Calculated properties

formula & symmetry & case & method & remark & result \\
\hline
Ag2TlAlS4 & I-4 & - & HSE06 & - & conduction-band effective mass 0.20 m0 \\
IrAsTe & Pca21 & - & PET-MAD-S 1.6 (machine-learned potential) & - & wavenumber of the lowest-lying optical phonon at the Brillouin zone centre (negative if imaginary) 96.21 cm^-1; lattice thermal conductivity at 300 K, averaged over x, y and z 17.90 W/m·K; mean phonon thermal conductivity κph at 300 K, excluding phonon-isotope scattering 18.34 W/m·K \\
HfSbSiSe6 & Cm & - & r²SCAN+rVV10 & - & calculated Eg (direct) 1.08 eV \\
ScRh6GeP3 & P-6 & - & r2SCAN & - & L* (CIELAB colour) 77; CIE 1976 a* coordinate -1; CIELAB b* 3; CIE 1976 a,b chroma 3 \\
C4H18N2O9P2Zn & P-1 & - & r²SCAN+rVV10 & - & m* of holes at 2° from the a-axis 38 m0 \\
Ba4Ir3O10 (barium iridium oxide) & Cmce & - & r2SCAN & without LO-TO splitting & highest phonon wavenumber at q = 0 (without LO–TO splitting) 721 cm^-1 \\
Ba2InAsSe5 & Cmc21 & - & r²SCAN+rVV10 & - & magnitude of the As quadrupole coupling constant 93.2 MHz; As NQR frequency ν_NQR (highest line) 47.1 MHz \\
Y8GaGe3Se4 & R-3m & - & r²SCAN+rVV10 & - & main component Vzz of the EFG tensor at Ga -7.89 ×10²¹ V/m²; asymmetry parameter of the electric field gradient at Ga 0.00; magnitude of the Ga quadrupole coupling constant 32.6 MHz; Ga NQR frequency ν_NQR (highest line) 16.3 MHz; main component Vzz of the EFG tensor at Ge 4.28 ×10²¹ V/m²; asymmetry parameter of the electric field gradient at Ge 0.26 \\
Li2AcIn intermetallic & Fm-3m & - & r²SCAN+rVV10 & - & mass density 6.05 g/cm3; energy relative to competing phases -19 meV per atom; cohesive energy Ec 2.77 eV per atom; N(EF) 0.22 per eV per atom \\
LiTaO2 (lithium tantalum oxide) & P6_3/mmc & point defect Va_Ta & r²SCAN with HSE06 band edges & - & zero-phonon line energy E_ZPL for capture of an electron by the defect with charge -1 1.58 eV; relaxation energy E_rel (electron capture, initial charge -1) 0.39 eV; mean phonon energy of the q → q − 1 electron-capture transition with q = -1 69 meV; lower-bound Huang-Rhys factor for capture of an electron by the defect with charge -1 5.7; classical CC-diagram barrier to nonradiative electron trapping by a defect of charge -1 0.89 eV; free-to-bound emission peak (radiative electron capture, initial q = -1) 1.18 eV \\
Li2Sr3 intermetallic & P4_2/mnm & - & r2SCAN & - & main component Vzz of the EFG tensor at Li 0.01 ×10²¹ V/m² \\
BaLaNO & R3m & (11-20) facet, thickness t = 5.7 Å & PBEsol & - & surface electron affinity (EA) 1.5 eV \\
La2RhSi & P21/m & - & r2SCAN & - & elastic stiffness C46 1.8 GPa \\
GaAl3N4 & Cm & - & r2SCAN & - & one-dimensional root-mean-square displacement of nitrogen at 0 K 4.8 pm; one-dimensional root-mean-square displacement of nitrogen at 300 K 5.9 pm; one-dimensional root-mean-square displacement of aluminum at 0 K 4.2 pm; one-dimensional root-mean-square displacement of aluminum at 300 K 5.6 pm; one-dimensional root-mean-square displacement of gallium at 0 K 3.4 pm; one-dimensional root-mean-square displacement of gallium at 300 K 5.5 pm \\
CuAlSeS & Cc & T = 600 K & r2SCAN & - & lattice thermal conductivity 2.6 W/m·K; isotopically pure lattice thermal conductivity 2.6 W/m·K; phonon thermal conductivity for a grain size of 100 nm 1.5 W/m·K; thermal diffusivity of the lattice 1.3 mm²/s; isochoric heat capacity Cv 2.02 MJ/(m³ K); heat-capacity-weighted anharmonic phonon linewidth as a percentage of frequency 5.6 \\
RbZn2BO3Cl2 & R32 & point defect Ge_B, 1 of 4 replaced & r²SCANh & - & calculated energy gap between occupied and unoccupied states 2.241 eV; net spin magnetization integrated over the cell 1 Bohr magnetons; largest local magnetic moment (spin contribution) 0.126 Bohr magnetons \\